Calculated properties

[PBEsol+DMFT] Nb2V3Al in R-3m: Sommerfeld coefficient γ = 17.640 mJ/(mol K²)
[PBEsol+DMFT] orthorhombic Cr₅Co in No. 65: Sommerfeld coefficient γ = 54.858 mJ/(mol K²)
[r2SCAN+rVV10] orthorhombic Ba₆Bi₃O in No. 36: E_above_hull = 120 meV atom⁻¹, cohesive energy of the solid = 3.78 eV per atom, DOS at the Fermi level = 0.28 per eV per atom, γ_band = 6.7 mJ/(mol K²), mass density = 5.37 g/cc, ΔH_f (incl. SOC) = -1.391 eV per atom
[DFT (r2SCAN)] tetragonal Sc₅Al in No. 123: E_above_hull = 64 meV atom⁻¹, cohesive energy of the solid = 4.09 eV per atom, DOS at the Fermi level = 0.56 per eV per atom, γ_band = 7.98 mJ/(mol K²), mass density = 2.99 g/cc
[DFT (r2SCAN)] monoclinic Y₅NpN₆ in No. 12: E_above_hull = 0.0 meV atom⁻¹, cohesive energy of the solid = 6.38 eV per atom, DOS at the Fermi level = 0.18 per eV per atom, γ_band = 5.2 mJ/(mol K²), mass density = 7.21 g/cc, ΔH_f (incl. SOC) = -1.907 eV per atom
[r2SCAN, harmonic] cubic LaYCu₆Ga₄Rh₄O₂₄ in No. 195, element: Y: upper edge divided by lower edge of the lowest-frequency gap in the r2SCAN phonon spectrum (set to 1 without a gap) = 1.08, E_ZPE (r2SCAN) = 70.4 meV atom⁻¹, harmonic vibrational entropy at 298 K from r2SCAN = 688 J/(mol K), average vibrational frequency of Y (r2SCAN) = 128 cm⁻¹, yttrium mean force constant ⟨F⟩ calculated with r2SCAN = 99 N/m, r2SCAN rms vibrational amplitude of Y per Cartesian direction at 0 K = 0.0404 Å
[r2SCAN+rVV10] monoclinic InSb₂S₄Cl in No. 12: vibrational entropy at 50 K = 39.2 J/(mol K), vibrational entropy at 100 K = 102.4 J/(mol K), vibrational entropy at 200 K = 205.6 J/(mol K), vibrational entropy at 298 K = 277.6 J/(mol K), vibrational entropy at 600 K = 411.2 J/(mol K), vibrational entropy at 1000 K = 512.0 J/(mol K)
[DFT (r2SCAN)] orthorhombic TmCoC₂ in No. 38: E_above_hull = 0.0 meV atom⁻¹, DOS at the Fermi level = 0.36 per eV per atom, γ_band = 3.36 mJ/(mol K²), mass density = 9.16 g/cc